Computed values

Formula, Symmetry, Theory, Remark, Result
potassium mercury platinum chloride (K₂Hg₂PtCl₈), C2/m, r²SCAN shifted to the HSE06 gap+SOC, -, n(0) 1.89; optical dielectric constant 3.57; refractive index at a wavelength of 589 nm 1.94; static electronic birefringence 0.186; double refraction for 589 nm light 0.200; reciprocal dispersive power 22
intermetallic Ni₂Sn, Fd3̄m, HSE06, without LO-TO splitting, highest-frequency Γ mode without LO–TO splitting 340 1/cm
Rb₆PdGe₂S₈, P1̄, rev-vdW-DF2, -, theoretical density 3.33 g/cm³; E_compound − E_competing phases 6 meV atom⁻¹
V3O5F, P2/m, r²SCAN+U, -, net magnetization 0.44 μB per atom